DFT results

CSe2 in P42/mnm, No. 136
functional: rev-vdW-DF2
calculated band gap: 2.30 eV

half-Heusler VCoGe
functional: HLE16
calculated band gap: 0.44 eV